Calculated properties

Formula; Symmetry; Case; Functional; Remark; Result
Te2As2S; -; sheet, two layers, turned 180°, Te over S; HSE06+D3; -; "calculated lowest direct bandgap 1.317 eV; adhesion energy between the two layers 0.251 J/m2"
orthorhombic LiSi2N3; Cmc21, no. 36; Li vacancy defect, at the chemical potential limit most favorable to the defect; r2SCAN with HSE06 band edges; further charges may be stable; defect formation energy E^f for a mid-gap Fermi level 0.49 eV
cubic LiLaMg2; F-43m, no. 216; (310) surface; DFT-r2SCAN; -; surface energy γ 0.9 J/m2
Cr7Ge; P4/mmm; -; DFT-r2SCAN; -; volume per atom 15 A^3/atom
hexagonal RbNpS2; P63/mmc, no. 194; -; r2SCAN+rVV10; -; "mean Bader effective charge Q_B of Rb 0.80 e; mean Bader effective charge Q_B of Np 1.88 e; mean Bader effective charge Q_B of S -1.34 e"
C10H24Cl4CuN4S2; P-1; -; DFT-HSE06; -; calculated direct band gap 3.06 eV
orthorhombic B4BiAsSb2; Amm2, no. 38; +1.6% biaxial strain in (001), no Poisson relaxation; LAK; -; median optical transition energy 5.009 eV
monoclinic Rb2NaMnO4; P21/m, no. 11; at T = 300 K; r2SCAN+U; -; "frequency below which phonons contribute 50% of κ_L 39 1/cm; frequency below which phonons contribute 90% of κ_L 247 1/cm"
Y3BiO3; C2/m; O vacancy, site 4i at 0.34 0 0.99, in the growth that favours it most; r2SCAN with HSE06 band edges; further charges may be stable; "formation energy (charge 0, Fermi level at VBM) 0.27 eV; formation energy (charge -1, Fermi level at VBM) 0.56 eV; formation energy (charge -2, Fermi level at VBM) 1.00 eV"
rhombohedral Cr2GeN; R-3m, no. 166; -; DFT-r2SCAN; -; "main component V_zz of the EFG tensor at Cr 1.08 ×10²¹ V/m²; electric field gradient asymmetry η at the chromium nucleus 0.78; absolute value of eQV_zz/h at the chromium nucleus 3.92 MHz; highest Cr NQR frequency 2.15 MHz; main component V_zz of the EFG tensor at Ge -17.8 ×10²¹ V/m²; electric field gradient asymmetry η at the germanium nucleus 0.02"
monoclinic As2Se3(010) with a rhombohedral Sb(01-15) overlayer; -; -; r2SCAN+rVV10; this method failed a lab check: work of separation; ideal work of separation 0.266 J/m2
orthorhombic NbFeP; Pnma, no. 62; -; r2SCAN+SOC; The undoped crystal's own electrons and holes change the coefficient by 10 μV/K or more up to 10²¹ per cm³ at 300 K, up to 10²¹ at 600 K and up to 10²¹ at 900 K, and the second set's often at heavier doping and lower temperature too. Those values, of which some even have their sign reversed, hang on the overlap, and on giving electrons and holes the same relaxation time. r2SCAN can close a real gap; "intrinsic σ/τ along c at 300 K 64 ×10¹⁸ per Ω m s; intrinsic σ/τ along c at 600 K 64 ×10¹⁸ per Ω m s; intrinsic σ/τ along c at 900 K 65 ×10¹⁸ per Ω m s"